Compound	Space group	Functional	Phonon-limited resistivity at 77 K by Ziman's formula in r2SCAN, with any correction for spin-orbit coupling [μΩ cm]
Ta3Sb	Pm-3n	the Boltzmann equation for a metal (r²SCAN, scaled by Ziman's formula, with PBEsol's spin-orbit correction)	17.23
tetragonal InNi₆Ta	P4/mmm, no. 123	the Boltzmann equation for a metal (r²SCAN, scaled by Ziman's formula, with PBEsol's spin-orbit correction)	2.09
η-Hf3N2	R-3m	the Boltzmann equation for a metal (r²SCAN, scaled by Ziman's formula, with PBEsol's spin-orbit correction)	3.80
W6Mo	R-3	the Boltzmann equation for a metal (r²SCAN, scaled by Ziman's formula, with PBEsol's spin-orbit correction)	0.82
rhombohedral HfLuN₂	R3̄m, no. 166	the Boltzmann equation for a metal (r²SCAN, scaled by Ziman's formula, with PBEsol's spin-orbit correction)	1.16